First-principles data

According to r2SCAN+rVV10, monoclinic NaUCl6 (C2/m, #12) has a mean Bader charge (Na) of 0.89 e, a mean Bader charge (U) of 2.51 e and a mean Bader charge (Cl) of -0.57 e.

At the r2SCAN meta-GGA level, PdSn on Si(001) shows an interface energy of 0.72 J/m².

According to r2SCAN with spin–orbit coupling, holes in IrF3 (R-3c) (remark: The undoped crystal's own electrons and holes change the coefficient by 10 μV/K or more up to 10¹⁸ per cm³ at 900 K, and the second set's often at heavier doping and lower temperature too. Those values hang on the gap, and on giving electrons and holes the same relaxation time. r2SCAN usually makes a gap too narrow. HSE06 gives these bands a gap of 3.11 eV) has a Seebeck coefficient at 900 K (doping 1e+18 per cm³) of 757 μV/K, a Seebeck coefficient at 900 K (doping 1e+19 per cm³) of 638 μV/K, a Seebeck coefficient at 900 K (doping 1e+20 per cm³) of 441 μV/K and a Seebeck coefficient at 900 K (doping 1e+21 per cm³) of 245 μV/K.

According to r2SCAN meta-GGA, monoclinic ordered Mg0.125Zn0.875O (Cm, #8) has an electron Frohlich coupling of 0.853, an electron polaron binding of 61 meV, an electron polaron mass of 0.27 m_e, a hole Frohlich coupling of 2.37, a hole polaron binding of 174 meV and a hole polaron mass of 3.4 m_e.

At the r2SCAN+rVV10 level, monoclinic Na2MgPuCl8 (P2/m, #10) shows an electron mass (along [101]) of 3.5 m_e.

According to r2SCAN+U shifted to the HSE06 gap, monoclinic CoV2O6 (P2_1/c, #14) has a calculated onset above band gap of 0.01 eV, an onset of direct absorption at 10 per μm of 2.75 eV, a direct absorption at 589 nm of 0.00 per μm and an efficiency of an ideal solar cell 0.5 μm thick by direct absorption of 10.0 %.

At the r2SCAN+rVV10 level, tetragonal Sr8P5Te (I-4, #82) shows a mean Bader charge (Sr) of 1.39 e, a mean Bader charge (P) of -1.94 e and a mean Bader charge (Te) of -1.47 e.

According to r2SCAN+rVV10, rhombohedral Ge4As2Te7 (R-3m, #166) (remark: has imaginary modes; without LO-TO splitting) has a top optical phonon of 190 cm-1.

According to r2SCAN+D4, the (001) surface of ThPaSe4 (P2/m) has a surface energy of 0.11 J/m2.

According to r2SCAN meta-GGA, the (001) surface of SrCaCuGeSi2 (Fmmm) (ending in 2 Ca over Ge and, on the other side, ending in Ge over Cu) has a mean surface energy of 1.28 J/m² and a mean tensile surface stress averaged over directions of 0.2 N/m.

At the Boltzmann equation in the hybrid HSE06 level, orthorhombic ScAsS (Pnma, #62) (temperature: 300) shows a mean width of the phonons, as a share of their frequency, at 300 K by the Boltzmann equation in HSE06 of 1.22 % and a share of the lattice thermal conductivity that is tunnelling between modes at 300 K by the Boltzmann equation in HSE06 of 4.10 %.

According to r2SCAN meta-GGA, orthorhombic LaMg2Ru (Pnma, #62) has an absorption of a small sphere in water (400 to 700 nm) of 16 μm²/μm³ and an absorption of a small sphere in water (700 to 1350 nm) of 6.2 μm²/μm³.

According to r2SCAN meta-GGA, tetragonal Ni9GaGe2 (P4/mmm, #123) has an elastic constant (C11) of 311 GPa, an elastic constant (C12) of 160 GPa, an elastic constant (C13) of 162 GPa, an elastic constant (C33) of 310 GPa, an elastic constant (C44) of 121 GPa and an elastic constant (C66) of 122 GPa.

According to r2SCAN+rVV10, orthorhombic NiSi(011)/trigonal CaZn2As2(10-11) (remark: this method failed a lab check: work of separation) has a work of separation of 1.49 J/m².

At the r2SCAN meta-GGA level, Y3Ni8Pd (R3m) shows a magnetisation of 0.12 T and a spin polarisation at Fermi level of -48 %.

At the r2SCAN meta-GGA level, orthorhombic TiRuSb (Pnma, #62) shows a mean interband ε2 from 800 to 2500 nm of 24.

At the r2SCAN meta-GGA level, monoclinic Hf2ZnGe2 (C2/m, #12) shows a permittivity at 633 nm (ε1) of 5.4 and a permittivity at 633 nm (ε2) of 22.

At the r2SCAN meta-GGA level, monoclinic VMo2S4(0 0 1) surface (C2/m, #12) (a half layer of S termination above Mo) shows a work function of 5.01 eV.

At the r2SCAN+rVV10 level, monoclinic ZrTe3(001)/antifluorite Ir2P(100) shows a shortest distance across of 2.57 Å and a contact potential of -0.22 eV.

According to r2SCAN meta-GGA, rhombohedral Ca6N2Se3 (R-3c, #167) (at 600 K) has a median free path (heat carriers) of 11 nm, a median speed (heat carriers) of 3.0 km/s and a median lifetime (heat carriers) of 3.2 ps.

At the r2SCAN meta-GGA level, Nb2HgZn2Al2Si2 (P-1) shows a volume of 16.7 Å³/atom.

At the r2SCAN meta-GGA level, rhombohedral Sr2BiSbO6 (R-3, #148) (at 4 GPa) shows a lattice constant a of 5.958 Å, a lattice constant c of 14.03 Å, a density of 6.952 g/cm³, a mean distance to the nearest neighbour of 2.114 Å, a shortest distance from Bi to its first shell of neighbours of 2.306 Å and a longest distance from Bi to its first shell of neighbours of 2.306 Å.

According to HSE06 hybrid DFT, Mo on Ta's site in amorphous Ta2O5 (remark: this method missed its lab check; a learned potential made the glass) has a standard deviation over sites of the vertical level above valence band (charge +1 to 0) of 0.33 eV, a standard deviation over sites of the vertical level above valence band (charge 0 to +1) of 0.35 eV, a standard deviation over sites of the vertical level above valence band (charge 0 to -1) of 0.26 eV, a standard deviation over sites of the vertical level above valence band (charge -1 to 0) of 0.29 eV and a standard deviation over sites of the vertical level above valence band (charge -2 to -1) of 0.11 eV.

At the r2SCAN meta-GGA level, TaNb14Rh (Cmmm) shows a states at the Fermi level per eV per atom of its element (Ta 5d) of 1.14, a states at the Fermi level per eV per atom of its element (Nb 4d) of 1.02 and a states at the Fermi level per eV per atom of its element (Rh 4d) of 0.41.